First-principles data

Within hybrid DFT (HSE06), Y₂Ru₂O₇ [#227] (-1.5% uniaxial deformation along [001], cell otherwise fixed) (remark: doubtful: the cells may be in different spin or electronic states, so their differences needn't come from the stated change) is found to have a magnetic moment per atom of 0.00 μB/atom. La5AgGa4 [P4/mmm] was studied in DFT (r2SCAN), where its calculated band gap E_g equals 0.00 eV. LuCuS2 [P3m1] was studied in DFT (PBEsol), where its min. optical phonon freq. at Γ (imag. as negative) equals 88.70 cm-1. Sr2IrCoSi2 [P-4m2] was studied in DFT-LDA, where its average volume per atom equals 21.8 A^3/atom. Ba2AgBi3 [Pmm2] was studied in r²SCAN+rVV10, where its ε_2^inter(0.5 eV) equals 13, its ε_2^inter(0.75 eV) equals 12, its ε_2^inter(1 eV) equals 17, its ε_2^inter(1.25 eV) equals 20, its ε_2^inter(1.5 eV) equals 17 and its ε_2^inter(2 eV) equals 17. Within DFT (r2SCAN), a random solid solution of Cr₀.₅Nb₀.₅B₂ [#191] is found to have a formation energy of -0.53 eV per atom. Within DFT (r2SCAN), the (110) facet of A15 Nb₃Au (top layer a half layer of Au, then Nb) is found to have a perpendicular relaxation of the outermost gold atoms away from the slab's central plane of -0.21 Å. Hf₂SnS₄TeSe [#8] (+1.12% [100]/[010] shear strain) was studied in rVV10, where its min. optical phonon freq. at Γ (imag. as negative) equals 37.97 cm-1. VMn₂Co₃ [#65] was studied in r²SCAN + spin-orbit coupling, where its magnetic polarization J (spin only) equals 1.62 T. Within DFT (PBEsol), CdPbSnSe3 [P3m1] is found to have a ρ_calc of 7.278 g/cm³, an average distance from each atom to its closest neighbor of 2.916 Å, a lattice parameter along the a axis of 4.186 Å, a length of lattice vector c of 10.15 Å and an average distance from the Cd site to its 6 nearest neighbors of 2.850 Å. NaAgS [#129] was studied in TASK, where its calculated band gap E_g equals 1.71 eV. Within r²SCAN+rVV10, CsAgMoS4 [P2] is found to have a ρ_calc of 3.56 g/cm³, a formation energy ΔE_cp relative to the most competing phases of 128 meV atom⁻¹ and an E_coh of 3.89 eV per atom. ordered RbNa₀.₅Li₀.₅Se [#72] was studied in r²SCAN+rVV10, where its zz component of the Rb electric-field-gradient tensor in its principal axis system equals 1.81 ×10²¹ V/m², its Rb quadrupolar asymmetry parameter η_Q equals 0.50, its magnitude of C_Q(Rb) equals 5.86 MHz, its highest-frequency Rb NQR line equals 3.05 MHz, its zz component of the Na electric-field-gradient tensor in its principal axis system equals 0.63 ×10²¹ V/m² and its Na quadrupolar asymmetry parameter η_Q equals 0.75. Within DFT (PBEsol), ordered CsK₀.₅Rb₀.₅Te [#115] is found to have a min. optical phonon freq. at Γ (imag. as negative) of 35.83 cm-1, an average high-frequency dielectric constant of 3.601, a static refractive index n(0) averaged over directions of 1.898 and an optical anisotropy Δn (n_e − n_o) of 0.000. Rb₄Ge(P₂Se₆)₂ [#29] was studied in HSEsol, where its calculated band gap E_g equals 2.41 eV. Experiment gives Rb4Ge(P2Se6)2 (orthorhombic) a band gap of 2.0 eV. C₇H₁₀O₅ [#4] (at p = 2 GPa) was studied in r²SCAN+D3(BJ) (remark: without LO-TO splitting), where its highest-frequency Γ mode without LO–TO splitting equals 3281 cm-1. ordered CuInTe₁.₅S₀.₅ [#5] (at 300 kelvin) was studied in r²SCAN+rVV10, where its median mean free path Λ of thermal energy carriers equals 120 nm, its median speed of heat-carrying phonons equals 1.9 km s⁻¹ and its median lifetime of heat-carrying phonons equals 51 ps. V₂SnPt₂Te₁₀ [#8] was studied in HSE06+D3(BJ), where its calculated band gap E_g equals 0.00 eV. Na₂PbVBr₆ [#146] was studied in r²SCAN+U+rVV10, where its E_hull equals 53 meV atom⁻¹, its ρ_calc equals 4.46 g/cm³ and its formation energy per atom including spin-orbit coupling equals -1.316 eV per atom. Within DFT (r2SCAN), Mg₁₄InSn [#123] is found to have an absorption cross section per particle volume (C_abs/V) for a small sphere immersed in water, 400 to 700 nm of 6.7 μm²/μm³ and an absorption cross section per particle volume (C_abs/V) for a small sphere immersed in water, 700 to 1350 nm of 1.6 μm²/μm³. LaF₃ [#185] was studied in DFT (r2SCAN) (remark: signs depend on the cell's orientation), where its r33 (ionic) equals -0.48 pm/V, its r51 (ionic) equals -0.41 pm/V and its r13 (ionic) equals -0.29 pm/V. ScZr₂N₃ [#71] was studied in DFT (r2SCAN), where its G equals 173 GPa, its Young's modulus (Y) equals 420 GPa, its Poisson coefficient equals 0.22, its ρ_calc equals 6.31 g/cm³, its K equals 248 GPa and its universal anisotropy equals 0.07. Within SCAN, RhSiS [P21/c] is found to have a calculated band gap E_g of 0.00 eV. the interface between crystalline Hf₃WC₄ and amorphous Al₂O₃ was studied in DFT (r2SCAN) (remark: a learned potential made the glass; this method failed its lab check), where its Φ_m,eff equals 3.818 eV. Within DFT (r2SCAN), Ba₃GaN₃ [#176] (temperature: 300) is found to have a r2SCAN-BTE phonon thermal conductivity at 300 K, maximised over all directions of 3.29 W m-1 K-1, an isotopically pure average lattice thermal conductivity at 300 K (r2SCAN, BTE) of 2.34 W m-1 K-1, a four-phonon (4ph) share of scattering among the phonons responsible for heat transport at 300 K from the Peierls–Boltzmann equation in r2SCAN of 10.3 %, a Λ at κ_cum/κ_L = 0.5 (r2SCAN phonon BTE, 300 K) of 22.5 nm, a κ_L along a at 300 K (BTE, r2SCAN) of 1.86 W m-1 K-1 and a lattice thermal conductivity along the b axis at 300 K (BTE, r2SCAN) of 1.86 W m-1 K-1. Within r²SCAN shifted to the HSE06 gap, LuSeF [#62] is found to have a refractive index n (λ → ∞) of 2.21, a high-frequency dielectric constant ε_∞ of 4.87, a n at 589 nm of 2.29, an optical birefringence (λ → ∞) of 0.202, an optical anisotropy Δn (589 nm) of 0.237 and an Abbe value of 19. Within hybrid DFT (HSE06), CuGeO₃ [#2] is found to have a maximum absolute site-projected moment within Cu spheres of 0.78 Bohr magnetons. Within r²SCAN+rVV10, Cs₅BaTaP₄ [#9] is found to have an average Bader volume per Cs atom of 39.3 Å3, an average Bader volume per Ba atom of 30.8 Å3, an average Bader volume per Ta atom of 16.6 Å3 and an average Bader volume per P atom of 40.2 Å3. SrErInBr6 [P-31c] was studied in r²SCAN+rVV10, where its effective mass of holes in the a–b plane equals 0.77 m_e and its hole effective mass along c equals 0.75 m_e. Mg₄In₂N [#141] was studied in DFT (r2SCAN), where its G equals 49.5 GPa, its Young's modulus (Y) equals 119 GPa, its Poisson coefficient equals 0.20, its ρ_calc equals 4.45 g/cm³, its K equals 66.2 GPa and its universal anisotropy equals 0.25. CsBr4 [P21/c] was studied in r²SCAN+rVV10, where its electron effective mass equals 23.00 m_e. Within DFT (r2SCAN), Sr₃Au₂In₉ [#71] is found to have a Fermi-level DOS including spin-orbit effects of 0.32 per eV per atom.